DFT results

monoclinic Hf2SSe2Te (No. 6) / rVV10 / volume of the unit cell 161.4 Å³ / number of formula units Z 1 / volume per atom 26.90 Å³